wurtzite MnO
functional: r2SCAN+U
E(VB) − E(VB−1) in the spin channel of the valence-band maximum: 0.00 eV

CrCmO4Cl (C2/m)
functional: r²SCAN
E(VB) − E(VB−1) in the spin channel of the valence-band maximum: 0.32 eV

FeZrF6 (Immm)
functional: r2SCAN+U
E(VB) − E(VB−1) in the spin channel of the valence-band maximum: 2.20 eV

MgCoSi2O6 orthopyroxene
functional: r2SCAN+U
E(VB) − E(VB−1) in the spin channel of the valence-band maximum: 0.00 eV

Cs2Co2PtSe4 (Fmmm)
functional: r2SCAN+rVV10
E(VB) − E(VB−1) in the spin channel of the valence-band maximum: 0.23 eV

RbTcF5 (C2/c)
functional: r²SCAN
E(VB) − E(VB−1) in the spin channel of the valence-band maximum: 0.60 eV

CsPb2VBr8 (P-1)
functional: r2SCAN+U+rVV10
E(VB) − E(VB−1) in the spin channel of the valence-band maximum: 0.06 eV

K3Tl3NiBr8 (R-3m)
functional: r2SCAN+U+rVV10
E(VB) − E(VB−1) in the spin channel of the valence-band maximum: 0.09 eV